Simulation summary

[r2SCAN+SOC] tetragonal CaAg3Ga (I4mm): E_form = -0.21 eV atom⁻¹
[r2SCAN+rVV10] tetragonal VPdCuP2 (P-4m2) (remark: the magnetic order is undecided): maximum local moment m_max = 1.02 Bohr magnetons, spontaneous magnetization = 0.00 T, abs((N_↑ − N_↓)/(N_↑ + N_↓)) at EF = 0.00 %, energy change from FM to the most stable non-FM ordering = -4 meV per magnetic atom